r²SCAN+rVV10 predicts that C10H8CdN6Se2 in P2_1/c, #14 has an effective mass of holes at 3° to the c-axis of 1.9 m₀, a hole mass along the b-axis of 2.1 m₀ and a hole effective mass at 3° from the normal to the bc plane of 6.9 m₀.
r²SCAN+rVV10 predicts that Bi2ZnSr2 in Pbcm, #57 has a hole mass along the b-axis of 0.070 m₀, a hole effective mass along the a axis of 0.37 m₀ and a hole eff. mass (c direction) of 0.59 m₀.
r²SCAN predicts that LiGaSe2O8 in C2/m, #12 has a hole mass along the b-axis of 1.2 m₀, a hole effective mass at 18 degrees from the direction perpendicular to the ab plane of 3.5 m₀ and a hole mass 18° off the a-axis of 13 m₀.
r²SCAN predicts that Li3SmS3 in R-3 has a hole effective mass in the ab plane of 2.2 m₀ and a hole eff. mass (c direction) of 0.51 m₀.
r²SCAN+rVV10 predicts that Cs3LaNp2Se6 in C2/m has a hole effective mass along the a axis of 0.93 m₀, a hole mass along the b-axis of 0.94 m₀ and a hole effective mass perpendicular to the ab plane of 11 m₀.
r²SCAN gives NH4Ho(SO4)2·H2O in P21/c a hole effective mass at 19° from the normal to the bc plane of 14 m₀, a hole mass along the b-axis of 21 m₀ and an effective mass of holes at 19° to the c-axis of 48 m₀.
r²SCAN+rVV10 gives CeTl2Br6 in R-3, #148 a hole effective mass in the ab plane of 2.8 m₀ and a hole eff. mass (c direction) of 10 m₀.
r²SCAN gives PdZnTl2F6 in P4/mmm, #123 a hole effective mass in the ab plane of 0.53 m₀.
r²SCAN+U predicts that NiY2RaO5 in Immm, #71 has a hole effective mass along the a axis of 0.70 m₀, a hole eff. mass (c direction) of 2.7 m₀ and a hole mass along the b-axis of 7.2 m₀.
r²SCAN predicts that β1-ThK2F6 has a hole effective mass in the ab plane of 18 m₀ and a hole eff. mass (c direction) of 4.1 m₀.
r²SCAN predicts that NaMg2V3O10 in P-1 has a hole effective mass along the a axis of 4.3 m₀ and a hole effective mass mh* at 12° from [010] of 13 m₀.
r²SCAN+U+rVV10 predicts that MoVO5 in P1, #1 has a hole effective mass mh* at 4° from [010] of 6.8 m₀ and a hole effective mass at 19° from the normal to the bc plane of 42 m₀.
r²SCAN+rVV10 gives Ca3GeTe4 in Pmn2_1, #31 a hole eff. mass (c direction) of 0.55 m₀, a hole mass along the b-axis of 0.61 m₀ and a hole effective mass along the a axis of 1.9 m₀.
r²SCAN predicts that HfSrK2H8 in I-4, #82 has a hole effective mass in the ab plane of 3.8 m₀ and a hole eff. mass (c direction) of 4.4 m₀.
r²SCAN+U gives MnAsO4 in Cc a hole effective mass at 11 degrees from the direction perpendicular to the ab plane of 1.3 m₀, a hole mass along the b-axis of 3.5 m₀ and a hole mass 11° off the a-axis of 6.4 m₀.
r²SCAN+rVV10 predicts that AsPS4 in P-1, #2 has a hole effective mass mh* at 9° from [010] of 3.8 m₀, a hole effective mass at 9° from the normal to the bc plane of 4.6 m₀ and a hole effective mass at 2 degrees from the direction perpendicular to the ab plane of 13 m₀.